DFT (r2SCAN) predicts that LaNiSn$_{2}$ (No. 63) has an elastic compliance S$_{11}$ at 0 K of 11.5 1/TPa, an elastic compliance S$_{22}$ at 0 K of 13.0 1/TPa, an elastic compliance S$_{33}$ at 0 K of 9.55 1/TPa, an elastic compliance S$_{12}$ at 0 K of -5.01 1/TPa, an elastic compliance S$_{13}$ at 0 K of -0.99 1/TPa and an elastic compliance S$_{23}$ at 0 K of -4.78 1/TPa.

r2SCAN+U predicts that LuVO$_{3}$ perovskite has an elastic compliance S$_{11}$ at 0 K of 3.96 1/TPa, an elastic compliance S$_{22}$ at 0 K of 4.39 1/TPa, an elastic compliance S$_{33}$ at 0 K of 4.42 1/TPa, an elastic compliance S$_{12}$ at 0 K of -1.36 1/TPa, an elastic compliance S$_{13}$ at 0 K of -1.45 1/TPa and an elastic compliance S$_{23}$ at 0 K of -1.03 1/TPa.

DFT (r2SCAN) gives orthorhombic NiGe (No. 62) an elastic compliance S$_{11}$ at 0 K of 8.66 1/TPa, an elastic compliance S$_{22}$ at 0 K of 10.2 1/TPa, an elastic compliance S$_{33}$ at 0 K of 8.01 1/TPa, an elastic compliance S$_{12}$ at 0 K of -5.12 1/TPa, an elastic compliance S$_{13}$ at 0 K of -2.18 1/TPa and an elastic compliance S$_{23}$ at 0 K of -2.64 1/TPa.